DFT (r2SCAN) run on tetragonal Cr5VSi2 [P-4m2] finished: energy above hull = 10 meV/atom, cohesive energy = 4.17 eV/atom, states at Fermi level = 0.55 per eV per atom, unenhanced Sommerfeld coefficient = 10.40 mJ/(mol K²), density = 6.59 g/cm³
DFT (r2SCAN) run on orthorhombic Ga6Ir5 [Immm] finished: energy above hull = 17 meV/atom, cohesive energy = 5.24 eV/atom, states at Fermi level = 0.30 per eV per atom, unenhanced Sommerfeld coefficient = 7.7 mJ/(mol K²), density = 14.27 g/cm³, formation energy with spin-orbit coupling = -0.426 eV/atom